r2SCAN+rVV10 gives HfSn2Se5Te [#8] an average distance from the Sn site to its 6 nearest neighbors of 2.757 Å.